Simulation summary

CaF2·6H2O (C2, #5) / r2SCAN+D3 / cell volume: 368.3 Å³ / number of atoms in the cell: 42
LaAg6Si2 (P4/mmm, #123) / PBEsol / cell volume (Z = 1): 162.4 Å³
LaCuOSe (lanthanum copper oxyselenide) (P4/nmm, #129) / r2SCAN+D3 / cell volume (Z = 2): 142.3 Å³ / volume per atom: 17.79 Å³
β-bismuth tetratitanate / PBEsol / cell volume: 410.9 Å³ / number of atoms in the cell: 34
Cd2MgS2Te (P3m1) / PBEsol / cell volume (6 atoms): 162.5 Å³
rutile hafnium(IV) oxide (P4_2/mnm, #136) / LDA / cell volume (Z = 2): 73.15 Å³ / volume per atom: 12.19 Å³
CuMgCl3 (R-3c) / r2SCAN / cell volume (hexagonal axes, Z = 6): 608.4 Å³ / volume per atom: 20.28 Å³
Rb3K2I5 (C2/m, #12) / r2SCAN+rVV10 / cell volume: 1857 Å³ / number of formula units Z: 4
cristobalite-type boron arsenate (I-4, #82) / r2SCAN / cell volume: 137.2 Å³ / number of atoms in the cell: 12
Ni3Au2Ga2 (R-3m, #166) / HSE06 / cell volume (hexagonal axes): 293.0 Å³ / number of atoms in the cell: 21
Ti2Nb2Si3Pd (Pmmm, #47) / PBEsol / cell volume (Z = 1): 118.4 Å³
In6WO12 (R-3, #148) / PET-OMAD-S (machine-learned potential) / cell volume (hexagonal axes): 704.5 Å³ / number of atoms in the cell: 57 / volume per atom: 12.36 Å³